Simulation summary

r2SCAN predicts that Mg5InAl2 (#140) has an EFG V_zz (In) of 7.63 ×10²¹ V/m², an EFG asymmetry (In) of 0.00, an In quadrupolar coupling constant C_Q (absolute value) of 142 MHz, a maximum indium nuclear quadrupole resonance (NQR) frequency of 23.7 MHz, an EFG V_zz (Al) of -0.58 ×10²¹ V/m² and an EFG asymmetry (Al) of 0.20.
r2SCAN predicts that Y2Pt4CuAs3 (#115) has an EFG V_zz (Y) of 1.22 ×10²¹ V/m², an EFG asymmetry (Y) of 0.82, an EFG V_zz (Cu) of 1.10 ×10²¹ V/m², an EFG asymmetry (Cu) of 0.00, a Cu quadrupolar coupling constant C_Q (absolute value) of 5.85 MHz and a maximum copper nuclear quadrupole resonance (NQR) frequency of 2.93 MHz.